C10H8BrN3O2 (space group P21/m) / r2SCAN+D3(BJ) / theoretical band gap: 2.55 eV
Ni₅CaAs₃ (space group #63) / DFT (r2SCAN) / spectral reflectance R(λ) at 450 nm: 43 % / spectral reflectance R(λ) at 550 nm: 53 % / spectral reflectance R(λ) at 633 nm: 58 % / spectral reflectance R(λ) at 650 nm: 57 %
Tm₂BaSe₄ (space group #62) / r2SCAN+rVV10 / DOS effective mass m_d* of the conduction band: 0.52 mₑ / N_c at 300 K: 9.4e+18 cm^-3 / energy offset of the second conduction band from the first: 0.28 eV / effective mass of holes: 0.71 mₑ / hole DOS effective mass: 1.1 mₑ / effective density of states in the valence band at 300 K: 2.8e+19 cm^-3
Cu₄PdCa (space group #187) / DFT (r2SCAN) (remark: metallic, and in good metals electrons carry most of the heat) / Pugh's ratio B/G: 2.43 / longitudinal wave speed c_L: 4.86 km s⁻¹ / sound velocity v_T (shear mode): 2.50 km s⁻¹ / v_m: 2.80 km s⁻¹ / Debye temp.: 336 K / minimal lattice thermal conductivity (k_min): 0.89 W/m·K
Be2C (space group Fm-3m), interstitial H / hybrid DFT (HSE06) / E(+1/-1) - E_VBM: 1.44 eV / E_CBM - E(+1/-1): 0.47 eV
CsMoN2 (space group Fd-3m) / DFT (r2SCAN) / formation energy from the elements: -0.59 eV atom⁻¹
Cr₂Ti₂C₃ (space group #12) / optB86b-vdW (remark: doubtful: it includes the strain energy of another functional's geometry) / formation energy from the elements: -0.60 eV atom⁻¹
CuAu(101) on Zr-ended SrZrO3(010) (orthorhombic perovskite structure) / r2SCAN+rVV10 with HSE06 band edges / n-SBH: 2.40 eV
CdLa₂B₁₀O₁₉ (space group #5) / DFT (r2SCAN) / energy spacing of the two uppermost valence bands: 0.00 eV
C₁₆H₁₄O₄S₂ (space group #2) / r2SCAN+rVV10 / effective hole mass 11° away from the [110] direction: 3.3 mₑ / effective hole mass 22° away from the [11̄0] direction: 9.2 mₑ / m_h* (⊥ ab plane): 23 mₑ
amorphous B53C26H16Si5 at 2.004 g/cm³ / r2SCAN+rVV10 (remark: a learned potential made the glass; this method failed its lab check; its conductivities tend to be low) / κ_AF at 100 K: 0.381 W/m·K / κ_AF at 150 K: 0.624 W/m·K / κ_AF at 200 K: 0.828 W/m·K / κ_AF at 250 K: 0.989 W/m·K / κ_AF at 400 K: 1.28 W/m·K / κ_AF at 500 K: 1.38 W/m·K
ZnPdIrLa₂ (space group #129) / DFT (r2SCAN) / La-5d N(E_F) per eV per La atom: 0.58 / La-4f N(E_F) per eV per La atom: 0.054 / Ir-5d N(E_F) per eV per Ir atom: 0.12 / Pd-4d N(E_F) per eV per Pd atom: 0.12 / Zn-3d N(E_F) per eV per Zn atom: 0.005